Simulation summary

SnCdAg₂Se₃S (space group Cm, #8), substitutional nitrogen impurity at the sulfur site (N_S), at the allowed chemical potentials that minimize its formation energy by r2SCAN+rVV10 with HSE06 band edges (remark: further charges may be stable) -> ΔHf (EF = E_VBM + Eg/2) 3.59 eV
Fe₁₀Si (space group C2/m, #12), (100) face, t_film = 14.9 Å by GGA-PBEsol -> net spin moment 2.02 Bohr magnetons per atom